Simulation summary

Compound, Symmetry, Theory, Shear modulus [GPa], Young's modulus [GPa], Poisson ratio, Density [g/cm³], Hydrostatic bulk modulus [GPa], Universal anisotropy index
U3Pt4, R-3, DFT (r2SCAN), 24.4, 68.6, 0.41, 16.7, 122, 0.19
HfZr3Bi2As2, P3m1, DFT (r2SCAN), 59.7, 151, 0.27, 9.23, 108, 0.93